## TiAuGa (space group F-43m)
PBEsol results
remark: doubtful
low-frequency dielectric constant: 28.0

## CrCoRuSi (space group F$\bar{4}$3m)
r2SCAN results
plasma energy ħω_p: 2.60 eV
rms band velocity at the Fermi level: 2.54 ×10⁵ m/s
electrical resistivity times electron MFP: 19.4 ×10⁻¹⁶ Ω m²
charge-current spin polarization P$_{j}$: 100 %

## Ga$_{2}$SbS$_{4}$ (space group I4/m)
MACE-MPA-0 (machine-learned potential) results
ΔH$_{f}$: -0.45 eV per atom

## Zr$_{3}$TaRu$_{4}$ (space group R$\bar{3}$m)
r2SCAN results
optical absorption per unit volume of a small spherical particle in water between 400 and 700 nm: 9.4 μm²/μm³
optical absorption per unit volume of a small spherical particle in water between 700 and 1350 nm: 5.2 μm²/μm³

## Hf$_{3}$PtAl$_{3}$Ge$_{2}$ (space group P$\bar{6}$2m)
r2SCAN results
plasma energy ħω_p: 3.16 eV
rms band velocity at the Fermi level: 3.44 ×10⁵ m/s
electrical resistivity times electron MFP: 19.3 ×10⁻¹⁶ Ω m²
minimum unscreened plasma frequency: 2.29 eV
ω$_{p}$,max: 3.51 eV
ρλ along the most favorable axis: 16.3 ×10⁻¹⁶ Ω m²

## Nb4B3C2 (space group Cmcm), (010) surface, ending in NbC over NbC and Nb
r2SCAN results
surface formation energy: 1.57 J/m^2

## IrPtNi$_{4}$Al$_{6}$ (space group I4mm)
OFR2 results
average volume per atom: 12.5 Å³/atom

## SrYb(OH)$_{2}$Cl$_{2}$ (space group P3m1)
HSE06 results
computed bandgap: 2.24 eV